First-principles data

* CuZn2GaS4 (space group I-42m): DFT-HSE06 theoretical band gap 2.6 eV